Simulation summary

RhScPm₂O₆ (No. 14) was studied in DFT-r2SCAN (remark: 4f levels left out), where its calculated energy band gap equals 2.1 eV.
In₂AuNi₃ (No. 191) (-0.8% biaxial strain in the (0001) plane) was studied in DFT-PBEsol, where its calculated energy band gap equals 0.0 eV.